{"formula": "La2GeTe", "sg": "R-3m", "xc": "r2SCAN", "mean surface energy of the equilibrium shape [J/m²]": 0.58, "share of the equilibrium shape on its main form of face [%]": 98, "flatness of the equilibrium shape": 1, "elongation of the equilibrium shape": 1.01, "sphericity of the equilibrium shape": 0.81, "formation energy of a 5 nm particle [eV per atom]": -1.323}